vanadium tribromide in C2/c, monoclinic
functional: r2SCAN+U+rVV10
max. AM spin splitting: 0.16 eV
mean altermagnetic spin-splitting energy ⟨ΔE⟩: 0.029 eV
energy gain of the most stable altermagnetic configuration over the lowest non-altermagnetic one: -0.4 meV per magnetic atom

CoCrO(PO4) in Pnma
functional: r2SCAN+U
max. AM spin splitting: 0.15 eV
mean altermagnetic spin-splitting energy ⟨ΔE⟩: 0.016 eV
energy gain of the most stable altermagnetic configuration over the lowest non-altermagnetic one: 0.7 meV per magnetic atom

CuNi(TeO3)2 in P21/c, monoclinic
functional: r2SCAN+U
max. AM spin splitting: 0.22 eV
mean altermagnetic spin-splitting energy ⟨ΔE⟩: 0.037 eV
energy gain of the most stable altermagnetic configuration over the lowest non-altermagnetic one: 0.0 meV per magnetic atom

NiMnSe2 in Pmma, orthorhombic
functional: r²SCAN
max. AM spin splitting: 0.63 eV
mean altermagnetic spin-splitting energy ⟨ΔE⟩: 0.128 eV
energy gain of the most stable altermagnetic configuration over the lowest non-altermagnetic one: 40.3 meV per magnetic atom